VRu5ZrN7 [R3m] (on the lattice of VTi5ZrN7) was studied in r²SCAN, where its avg. NN distance rNN equals 1.998 angstrom and its average Ru-site bond length (6 nearest neighbors) equals 2.155 angstrom. Ta2C3 [Cmcm] (on the lattice of Ta2B3) was studied in r²SCAN, where its avg. NN distance rNN equals 1.847 angstrom and its first-shell ⟨d⟩ at the C site equals 1.902 angstrom. the (111) HoIn3 surface [Pm-3m] (5.3 Å film) was studied in GGA-PBEsol, where its avg. NN distance rNN equals 3.041 angstrom, its slab thickness between the outermost nuclei equals 2.795 angstrom and its minimum interatomic distance equals 3.018 angstrom. Within HSE06+D3, InSb3S2Te4 [Pm] (+2% biaxial strain in the (001) plane, other dimensions held) is found to have an avg. NN distance rNN of 2.736 angstrom, a smallest first-neighbour distance of indium of 2.507 angstrom and a maximum distance from In to its first-shell neighbors of 3.591 angstrom. The (11-20) surface of Hf2CSn [R3m] (6.6 Å film) was studied in r²SCAN, where its avg. NN distance rNN equals 2.357 angstrom, its slab thickness between the outermost nuclei equals 4.950 angstrom and its minimum interatomic distance equals 2.105 angstrom. the (10-10) LiYbCu2P2 surface [P-3m1] (6.8 Å film) was studied in r²SCAN, where its avg. NN distance rNN equals 2.347 angstrom, its slab thickness between the outermost nuclei equals 5.531 angstrom and its minimum interatomic distance equals 2.192 angstrom. the (110) Ca2AuGa surface [P4/mmm] (7.6 Å film) was studied in GGA-PBEsol, where its avg. NN distance rNN equals 3.053 angstrom, its slab thickness between the outermost nuclei equals 5.200 angstrom and its minimum interatomic distance equals 2.932 angstrom. Within r²SCAN, Ga4Al3P6As [R3m] (+1% biaxial strain in the (10-10) plane, other dimensions held) is found to have an avg. NN distance rNN of 2.384 angstrom, a smallest first-neighbour distance of arsenic of 2.417 angstrom and a maximum distance from As to its first-shell neighbors of 2.472 angstrom. Within HSE, Cs6Te2SeS [P3] (on the lattice of Fr6Te2SeS) is found to have an avg. NN distance rNN of 3.416 angstrom and a first-shell ⟨d⟩ at the Cs site of 4.208 angstrom. Within GGA-PBEsol, CdZnSn [P63mc] (on the lattice of MgZnSn) is found to have an avg. NN distance rNN of 2.751 angstrom and an average Cd-site bond length (14 nearest neighbors) of 3.241 angstrom. ScPdSn [F-43m] (on the lattice of ScNiSn) was studied in r²SCAN, where its avg. NN distance rNN equals 2.656 angstrom and its average Pd-site bond length (8 nearest neighbors) equals 2.656 angstrom. Within r²SCAN, the (101) face of Z phase (NbCrN) (11.1 Å film) is found to have an avg. NN distance rNN of 2.047 angstrom, a slab thickness between the outermost nuclei of 10.31 angstrom and a minimum interatomic distance of 1.921 angstrom. Ba2Pd2TeSeO12 [C2] (on the lattice of Ca2Pd2TeSeO12) was studied in HSE, where its avg. NN distance rNN equals 1.907 angstrom and its average Ba-site bond length (6 nearest neighbors) equals 2.453 angstrom. The (110) surface of Mn3Fe3Ni4 [P4/mmm] (5.2 Å film) was studied in GGA-PBEsol, where its avg. NN distance rNN equals 2.420 angstrom, its slab thickness between the outermost nuclei equals 4.147 angstrom and its minimum interatomic distance equals 2.341 angstrom. Nb2GaP [R-3m] (on the lattice of Zr2GaP) was studied in r²SCAN, where its avg. NN distance rNN equals 2.609 angstrom and its average Nb-site bond length (6 nearest neighbors) equals 2.699 angstrom. Ag5FCl4 [I4/mmm] (+2.4% biaxial strain in the (001) plane, other dimensions held) was studied in r²SCAN, where its avg. NN distance rNN equals 2.567 angstrom, its smallest first-neighbour distance of fluorine equals 2.495 angstrom and its maximum distance from F to its first-shell neighbors equals 2.633 angstrom.